Calculated properties

Task: estimate the PET-OMat-S (machine-learned potential) result for Ta2Mo3Co3 (Amm2).
Answer: cell volume (Z = 2) 232.5 Å³

Q: What does HSE06 give for Rb2NbHO3 (I4mm)?
A: The cell volume is 234.9 Å³, the number of formula units Z is 2 and the volume per atom is 16.78 Å³.

Task: estimate the HSE06 result for Ti₄TaCu₃ (P4/mmm).
Answer: cell volume 122.1 Å³ and number of formula units Z 1

Task: estimate the r2SCAN+rVV10 result for ordered In₀.₂Al₀.₈As (C2).
Answer: cell volume 947.2 Å³, number of atoms in the cell 40 and volume per atom 23.68 Å³

Task: estimate the r2SCAN+U result for vanadyl molybdate (P4/n).
Answer: cell volume (14 atoms) 183.8 Å³

Q: What does r2SCAN+rVV10 give for Rb₂Mn₃Te₄ (Ibam)?
A: The cell volume (36 atoms) is 1180 Å³ and the volume per atom is 32.79 Å³.

Task: estimate the PET-OMat-S (machine-learned potential) result for Ba₃Hf₃As₂P₄ (P-1).
Answer: cell volume 305.7 Å³ and number of formula units Z 1

Task: estimate the PET-OMAD-S (machine-learned potential) result for In5B3As5Sb3 (R3m).
Answer: cell volume (hexagonal axes) 1167 Å³ and number of atoms in the cell 48

Q: What does r2SCAN give for ErPdSn (P-62m)?
A: The cell volume is 190.6 Å³ and the number of formula units Z is 3.

Q: What does MACE-MPA-0 (machine-learned potential) give for PbTaNb₂O₆ (Amm2)?
A: The cell volume is 269.5 Å³, the number of formula units Z is 2 and the volume per atom is 13.47 Å³.

Q: What does r2SCAN give for ScSnF7 (P21/c)?
A: The cell volume is 469.1 Å³ and the number of formula units Z is 4.

Q: What does PBEsol give for Y₂Sc₄InN₇ (I4mm)?
A: The cell volume (28 atoms) is 346.4 Å³.

Task: estimate the PET-MAD-S 1.6 (machine-learned potential) result for Ag₂CuZn (P4mm).
Answer: cell volume (Z = 1) 59.83 Å³

Task: estimate the r2SCAN+rVV10 result for Sr₃Pt₂ (R-3).
Answer: cell volume (hexagonal axes) 1311 Å³ and number of atoms in the cell 45

Task: estimate the r2SCAN+D3(BJ) result for Kr (P63/mmc).
Answer: cell volume 92.63 Å³ and number of atoms in the cell 2

Q: What does HSE06+D3 give for ordered Hg₀.₅Zn₀.₅Se (Pna2₁)?
A: The cell volume is 399.0 Å³ and the number of atoms in the cell is 16.

Task: estimate the r2SCAN+U result for HgZnNiF₆ (P-31c).
Answer: cell volume 234.5 Å³ and number of atoms in the cell 18

Q: What does HSE12+SOC give for YRu₂GeSi (I4mm)?
A: The cell volume is 168.6 Å³, the number of formula units Z is 2 and the volume per atom is 16.86 Å³.

Task: estimate the r2SCAN result for SrHgSiS₄ (Ama2).
Answer: cell volume 682.4 Å³ and number of atoms in the cell 28

Q: What does PBEsol give for Nb₈Cu (I4/mmm)?
A: The cell volume (18 atoms) is 304.9 Å³.

Q: What does PBEsol give for V₂WTa (Fm-3m)?
A: The cell volume is 235.0 Å³ and the number of formula units Z is 4.

Q: What does r2SCAN+rVV10 give for KLi2P (Pmmn)?
A: The cell volume is 171.0 Å³ and the number of formula units Z is 2.

Task: estimate the PBEsol result for Ti5TaSiC3 (P3m1).
Answer: cell volume (10 atoms) 131.8 Å³

Task: estimate the rev-vdW-DF2 result for WOS (P-6m2).
Answer: cell volume 87.75 Å³, number of formula units Z 2 and volume per atom 14.62 Å³

Task: estimate the rSCAN result for wurtzite zinc oxide.
Answer: cell volume 47.36 Å³ and number of formula units Z 2

Task: estimate the r2SCAN result for Y2Ir2Ag (Immm).
Answer: cell volume (Z = 2) 207.3 Å³

Q: What does HSE06+D3 give for C₂₀H₄B₂F₁₀ (P-1)?
A: The cell volume is 404.6 Å³ and the number of formula units Z is 1.

Q: What does PBEsol give for In6As3SbP2 (P31m)?
A: The cell volume (12 atoms) is 337.8 Å³ and the volume per atom is 28.15 Å³.

Q: What does r2SCAN give for Mo2Ni3Ir3 (P-6m2)?
A: The cell volume is 105.5 Å³, the number of formula units Z is 1 and the volume per atom is 13.19 Å³.

Q: What does r2SCAN give for Ca₃Al₃Sn₂SbO₁₄ (P321)?
A: The cell volume is 296.0 Å³ and the number of atoms in the cell is 23.

Q: What does PET-OMAD-S (machine-learned potential) give for CaMgW2Se8 (I-4)?
A: The cell volume is 616.1 Å³ and the number of formula units Z is 2.

Task: estimate the HSE06 result for NbTaMo₄ (Cmm2).
Answer: cell volume 193.5 Å³ and number of formula units Z 2